## triclinic BaFeBP2O9 (space group P-1)
r2SCAN+U results
magnetic moment: 0.00 μB/formula unit

## hexagonal LiSnAs (space group P6_3mc)
r2SCAN+rVV10 results
net magnetic moment: 0.00 μB per formula unit

## orthorhombic Ti11Ni4Ga9 (space group Cmmm)
r²SCAN results
net magnetic moment: 4.10 μB/formula unit

## KNpSnCl6 (space group P-31c)
r2SCAN+rVV10 results
total spin moment: 4.00 μB per formula unit

## ZnBeSe2 (space group Cm)
HSE results
net moment: 0.00 μB per formula unit

## hexagonal Ti4SiN3 (space group P6_3/mmc)
r²SCAN results
net moment: 0.00 μB per formula unit

## SrY2S4 (space group Pnma)
r²SCAN results
total spin moment: 0.00 μB/formula unit

## BaBiF6 (space group R-3m)
r²SCAN results
total magnetic moment: 0.00 μB per formula unit